We ran DFT-r2SCAN on Cu3NaS2 (P2_1/m, no. 11) and found that its volume of the unit cell is 280.6 Å³ and its number of formula units Z is 2.

We ran HISS on AgAu2Cs4Cu (Pmm2, no. 25) and found that its volume of the unit cell (Z = 1) is 346.0 Å³ and its volume per atom is 43.25 Å³.

When Ba2STe (R3m, no. 160) is calculated with MS2, the volume of the unit cell (hexagonal axes) is 452.8 Å³ and the number of formula units Z is 3.

When AlBaGa3 (I4mm, no. 107) is calculated with PET-OMAD-S (machine-learned potential), the volume of the unit cell is 220.3 Å³, the number of atoms in the cell is 10 and the volume per atom is 22.03 Å³.

When SSeTeZn3 (P3m1, no. 156) is calculated with DFT-PBEsol, the volume of the unit cell is 138.0 Å³, the number of formula units Z is 1 and the volume per atom is 23.00 Å³.

We ran DFT-PBEsol on Ca4P2ClI (R-3m) and found that its volume of the unit cell (hexagonal axes) is 638.7 Å³ and its number of formula units Z is 3.

When Mg2S2Se3TeZn4 (P1, no. 1) is calculated with r²SCAN+SOC, the volume of the unit cell is 283.9 Å³ and the number of formula units Z is 1.

When Se2MoO9 (Cmmm) is calculated with DFT-PBEsol, the volume of the unit cell is 314.3 Å³, the number of formula units Z is 2 and the volume per atom is 13.10 Å³.

When In3GaAl4Sb8 (Pm) is calculated with DFT-HSE06, the volume of the unit cell is 500.7 Å³ and the number of formula units Z is 1.

We ran DFT-r2SCAN on O8PtSn3 (Immm, no. 71) and found that its volume of the unit cell (24 atoms) is 284.7 Å³ and its volume per atom is 11.86 Å³.

When As4CdIn4Se (R3m, no. 160) is calculated with PET-MAD-S 1.6 (machine-learned potential), the volume of the unit cell (hexagonal axes, 30 atoms) is 855.5 Å³.

We ran DFT-r2SCAN on Al4Co5Sn (P4/mmm, no. 123) and found that its volume of the unit cell (Z = 1) is 119.8 Å³.

When orthorhombic InS (Pnnm) is calculated with r²SCAN+U+rVV10, the volume of the unit cell is 189.4 Å³ and the number of formula units Z is 4.

We ran PET-OMAD-S (machine-learned potential) on ilmenite-type GeMgO3 (R-3, no. 148) and found that its volume of the unit cell (hexagonal axes, Z = 6) is 293.7 Å³.

When SrZn2 (P6/mmm) is calculated with DFT-r2SCAN, the volume of the unit cell is 75.15 Å³ and the number of atoms in the cell is 3.

We ran DFT-r2SCAN on Fe10AlB3 (Fm-3m) and found that its volume of the unit cell is 1204 Å³ and its number of formula units Z is 8.

We ran DFT-r2SCAN on GdPaRu2 (P4/mmm, no. 123) and found that its volume of the unit cell is 81.48 Å³ and its number of atoms in the cell is 4.

When As2Br2MoW (P3m1, no. 156) is calculated with r²SCAN+D3(BJ), the volume of the unit cell is 122.6 Å³ and the number of atoms in the cell is 6.

When As3InO9 (Cc, no. 9) is calculated with DFT-r2SCAN, the volume of the unit cell (52 atoms) is 764.4 Å³ and the volume per atom is 14.70 Å³.

When NbNi (Pm-3m, no. 221) is calculated with DFT-r2SCAN, the volume of the unit cell is 28.69 Å³ and the number of formula units Z is 1.

When Fe3Mn5 (Cmmm, no. 65) is calculated with MACE-MPA-0 (machine-learned potential), the volume of the unit cell (16 atoms) is 172.9 Å³.

When Ca4Co3NiO24Si8 (P1, no. 1) is calculated with r²SCAN+U, the volume of the unit cell is 443.2 Å³, the number of formula units Z is 1 and the volume per atom is 11.08 Å³.

When Hf3NbO8 (C222, no. 21) is calculated with PET-MAD-S 1.6 (machine-learned potential), the volume of the unit cell (Z = 2) is 333.1 Å³ and the volume per atom is 13.88 Å³.

When delta-CsI3Pb (Pnma, no. 62) is calculated with DFT-PBEsol, the volume of the unit cell (20 atoms) is 876.6 Å³.